Calculated properties

Within r2SCAN, lanthanum iron cobalt carbide (LaFeCoC₂) (I4̄m2) is found to have an absorption cross section per unit volume of a small sphere in water from 400 to 700 nm of 18 μm²/μm³ and an absorption cross section per unit volume of a small sphere in water from 700 to 1350 nm of 5.5 μm²/μm³.

YNb₂Pd₉ intermetallic (I4/mmm) was studied in r2SCAN, where its absorption cross section per unit volume of a small sphere in water from 400 to 700 nm equals 8.6 μm²/μm³ and its absorption cross section per unit volume of a small sphere in water from 700 to 1350 nm equals 3.5 μm²/μm³.

ZrPt₂Zn₂ intermetallic (P2₁/m) was studied in r2SCAN, where its absorption cross section per unit volume of a small sphere in water from 400 to 700 nm equals 13 μm²/μm³ and its absorption cross section per unit volume of a small sphere in water from 700 to 1350 nm equals 5.4 μm²/μm³.

La₃Au₂Zn₉ intermetallic (Immm) was studied in r2SCAN, where its absorption cross section per unit volume of a small sphere in water from 400 to 700 nm equals 18 μm²/μm³ and its absorption cross section per unit volume of a small sphere in water from 700 to 1350 nm equals 4.2 μm²/μm³.